According to PBEsol, Co3PtCu5 [Fmm2, orthorhombic] has a volume of the conventional unit cell of 414.4 Å³, a number of formula units Z of 4 and a volume per atom of 11.51 Å³.